{"compound": "Mg₂InN", "space_group": "No. 194", "system": "temperature: 300, mass of: In, mass: 300.0", "method": "Boltzmann equation in the hybrid HSE06, with In's mass set to 300", "average fractional linewidth Γ/ω at room temperature from the HSE06 phonon BTE with a fictitious mass for one atomic species [%]": 3.47, "coherence fraction κC/κL at room temperature (HSE06 phonon BTE, one element's mass changed) [%]": 1.01, "HSE06-BTE ratio of four-phonon to total scattering for heat-conducting modes at room temperature, with the mass of one atomic species altered [%]": 11.5, "phonon mean free path at 50% cumulative lattice thermal conductivity at room temperature (BTE, HSE06, one element's mass changed) [nm]": 12.9}